* Li2O (P4_2/mnm): r2SCAN conventional cell volume (6 atoms) 56.18 Å³
* GeN8Si4Sn (Pm): SevenNet-l3i5+D3(BJ) (machine-learned potential) unit cell volume 164.0 Å³, number of formula units Z 1
* Ge2LaO8Ta (I-4m2): PBEsol unit cell volume (24 atoms) 302.7 Å³, volume per atom 12.61 Å³
* BiO6Sr2Ta (Pmm2): PBE cell volume V (Z = 1) 174.6 Å³
* Ge2Sb2Te5 (R3m): rev-vdW-DF2 conventional cell volume (hexagonal axes, Z = 3) 829.9 Å³, volume per atom 30.74 Å³
* GeSb2Se4 (I-4m2): rSCAN unit cell volume 365.5 Å³, number of formula units Z 2
* LiMgPdSn-type CoFeGeMn: r2SCAN unit cell volume 182.4 Å³, number of atoms in the cell 16
* Y2In2GaN5 (R-3m): r2SCAN+rVV10 unit cell volume (hexagonal axes) 379.5 Å³, number of formula units Z 3, volume per atom 12.65 Å³